formula & space group & case & theory & remark & formation energy with Fermi level in mid gap [eV] \\
\hline
Rb$_{2}$Mg$_{5}$As$_{4}$ & Cmcm, orthorhombic & substitutional copper on the magnesium site (Cu$_{\mathrm{Mg}}$), 8g site at (0.14, 0.37, 0.25), under growth conditions most favorable to the defect & r2SCAN+rVV10 with HSE06 band edges & further charges may be stable & 0.66 \\
Ba$_{3}$InSe$_{4}$Br & I4/mcm, tetragonal & substitutional vanadium on the indium site, under the most favorable growth conditions for the defect & r2SCAN+rVV10 with HSE06 band edges & - & 0.54 \\